Computed values

According to r2SCAN+rVV10, orthorhombic Ru<sub>2</sub>NiAgAl<sub>6</sub> [Amm2] has a conventional cell volume (Z = 2) of 275.2 Å³.
At the DFT (PBEsol) level, rhombohedral K<sub>3</sub>NbSe<sub>4</sub> [R3c] shows a volume of the conventional unit cell (hexagonal axes) of 1508 Å³ and a number of atoms in the cell of 48.
At the TM level, tetragonal LiNaGa<sub>2</sub>S<sub>4</sub> [I-4] shows a cell volume V of 338.3 Å³ and a number of atoms in the cell of 16.
At the PET-OMat-S (machine-learned potential) level, monoclinic Ga<sub>4</sub>As<sub>2</sub>NSb [Pm] shows a conventional cell volume (Z = 1) of 172.5 Å³.
According to DFT (PBEsol), hexagonal ZnF<sub>2</sub> [P6<sub>2</sub>22] has a unit cell volume (9 atoms) of 202.9 Å³.
At the DFT-LDA level, trigonal Bi<sub>2</sub>SbTe<sub>3</sub> [P3m1] shows a unit cell volume of 389.7 Å³ and a number of formula units Z of 2.
At the r2SCAN meta-GGA level, orthorhombic SrSeO<sub>3</sub> [Pnma] shows a cell volume V of 306.2 Å³, a number of formula units Z of 4 and a volume per atom of 15.31 Å³.
At the r2SCAN meta-GGA level, cubic CeIn [Pm-3m] shows a unit cell volume (2 atoms) of 58.68 Å³.
At the PET-OMat-S (machine-learned potential) level, scheelite-type CaSeO<sub>4</sub> shows a volume of the unit cell (Z = 4) of 311.3 Å³.
At the r2SCAN meta-GGA level, cubic Ra<sub>2</sub>MgPdH<sub>6</sub> [Fm-3m] shows a unit-cell volume of 576.0 Å³ and a number of formula units Z of 4.
According to r2SCAN+rVV10, MnZnGa [P63/mmc] has a cell volume V (6 atoms) of 85.92 Å³.
At the r2SCAN meta-GGA level, orthorhombic V<sub>2</sub>Sn [Cmcm] shows a volume of the unit cell (12 atoms) of 188.9 Å³.